When orthorhombic GeSiTa [Fdd2, #43] (on the lattice of MoGeSi) is calculated with PBEsol, the density of states within about 0.2 eV of the Fermi energy is 0.339 states/eV per atom, the Drude plasma energy ħω_p averaged over directions is 4.579 eV and the directionally averaged resistivity–mean free path product is 14.38 10⁻¹⁶ Ω m².
We ran r2SCAN+rVV10 and r2SCAN on orthorhombic Pt₃Rb₂S₄ [Fmmm, #69] and found that its frequency of the strongest IR mode is 283 1/cm, its IR intensity of the most intense mode is 143 km/mol, its IR intensity summed over all modes is 546 km/mol and its highest infrared-active longitudinal optical mode frequency is 316 1/cm.
When C3H5N13O2 [C2/c] is calculated with r2SCAN+rVV10, the per-atom electron population of the occupied C(2p) states is 1.9, the occupied C 2p band center relative to the valence band maximum is -5.85 eV, the per-atom electron population of the occupied H(1s) states is 0.4, the occupied H 1s band center relative to the valence band maximum is -8.21 eV, the per-atom electron population of the occupied O(2p) states is 4.5 and the occupied O 2p band center relative to the valence band maximum is -3.86 eV.
We ran WC on trigonal Al₂C₄Ti₃W₃ [P3m1, #156] (+0.8% uniaxial strain along [0001]) and found that its density of states within about 0.4 eV of the Fermi energy is 0.392 states/eV per atom.